Computed values

With DFT-r2SCAN, we obtain for LaMn2Si2C (P4/mmm) a distance to the convex hull of 107 meV atom⁻¹, a cohesive energy of the solid of 4.98 eV per atom, a DOS at EF of 0.46 per eV per atom, a bare Sommerfeld coefficient of 6.42 mJ/(mol K²) and a crystallographic density Dx of 5.80 g/cm^3.